First-principles data

LiPdPb (space group Cmcm) was studied in r²SCAN, where its cell volume (Z = 4) equals 220.0 Å³.
Within GGA-PBEsol, PtNi3Ge2 (space group P3m1) is found to have a unit cell volume of 151.9 Å³ and a number of formula units Z of 2.
ordered Cs3Au2Br0.5Cl0.5 (space group I4/mmm) was studied in BEEF-vdW, where its unit cell volume (24 atoms) equals 1058 Å³.
Zn4S3Te (space group Amm2) was studied in optB88-vdW, where its unit cell volume equals 366.4 Å³ and its number of formula units Z equals 2.
SnIn2MnP4 (space group I-4) was studied in r²SCAN, where its unit cell volume equals 395.7 Å³ and its number of atoms in the cell equals 16.
SnAgSb2Te5 (space group P3m1) was studied in r²SCAN+rVV10, where its unit cell volume equals 269.1 Å³ and its number of formula units Z equals 1.
C4H11Br2N (space group Pnma) was studied in r²SCAN+rVV10, where its cell volume V equals 754.6 Å³, its number of atoms in the cell equals 72 and its volume per atom equals 10.48 Å³.
SiGe (space group Imm2) was studied in PET-OMat-S (machine-learned potential), where its conventional cell volume equals 263.3 Å³ and its number of formula units Z equals 6.
Within r²SCAN, ScAsO4 (space group I4_1/a) is found to have a unit cell volume of 247.7 Å³ and a number of formula units Z of 4.
Within MACE-MPA-0 (machine-learned potential), BiCaKI6 (space group P312) is found to have a unit cell volume of 442.6 Å³ and a number of atoms in the cell of 9.
Ca3N2 (space group P-3m1) was studied in optB88-vdW, where its unit cell volume (Z = 1) equals 86.38 Å³ and its volume per atom equals 17.28 Å³.
HgAt (space group F-43m) was studied in HSE, where its cell volume V equals 398.1 Å³, its number of atoms in the cell equals 8 and its volume per atom equals 49.77 Å³.